{"formula": "In2GaSb2As", "sg": "Imm2", "xc": "GGA-PBEsol", "cell volume [Å³]": 364.7, "number of atoms in the cell": 12, "volume per atom [Å³]": 30.39}
{"formula": "Hf5C4O", "sg": "Immm", "xc": "HSE", "unit cell volume [Å³]": 247.6, "number of atoms in the cell": 20}
{"formula": "Sr6MgAg", "sg": "I4/mmm", "xc": "MACE-MPA-0 (machine-learned potential)", "volume of the conventional unit cell [Å³]": 711.5, "number of atoms in the cell": 16}
{"formula": "Pd4Te7Se", "sg": "P3m1", "xc": "GGA-PBEsol", "conventional cell volume [Å³]": 279.9, "number of formula units Z": 1}
{"formula": "Zn4SSe2Te", "sg": "Cm", "xc": "Stillinger-Weber (force field)", "cell volume (16 atoms) [Å³]": 376.6, "volume per atom [Å³]": 23.54}
{"formula": "Y2AlN3", "sg": "Immm", "xc": "CHGNet 0.3.0 (machine-learned potential)", "cell volume V (12 atoms) [Å³]": 155.1}
{"formula": "Bi2Sb2SeTe5", "sg": "Cm", "xc": "PBE+D3(BJ)", "volume of the conventional unit cell [Å³]": 619.3, "number of atoms in the cell": 20, "volume per atom [Å³]": 30.96}
{"formula": "Sr2FeOsO6", "sg": "Fm-3m", "xc": "r²SCAN", "volume of the conventional unit cell [Å³]": 488.0, "number of atoms in the cell": 40, "volume per atom [Å³]": 12.20}